{"formula": "ordered Zr0.5Ti0.5O2", "sg": "I41md", "xc": "PBEsol", "mean electronic dielectric constant ε_∞": 6.403, "zero-frequency electronic refractive index (directional average)": 2.530, "optical birefringence (extraordinary minus ordinary)": 0.174, "measured": "Zr0.5Ti0.5O2 (Pbcn): refractive index = 2.2 (film, at 500 nm)"}
{"formula": "Cd2Zn2S3Se", "sg": "P3m1", "case": "on the lattice of Mg2Zn2S3Se", "xc": "PBEsol", "remark": "doubtful", "mean electronic dielectric constant ε_∞": 6.469, "zero-frequency electronic refractive index (directional average)": 2.543}
{"formula": "ordered Mg0.5Zn0.5Te", "sg": "I-42d", "xc": "r2SCAN", "mean electronic dielectric constant ε_∞": 6.210, "zero-frequency electronic refractive index (directional average)": 2.492, "optical birefringence (extraordinary minus ordinary)": 0.016}
{"formula": "SnSiO4", "sg": "P2221", "xc": "PBEsol", "mean electronic dielectric constant ε_∞": 2.678, "zero-frequency electronic refractive index (directional average)": 1.636}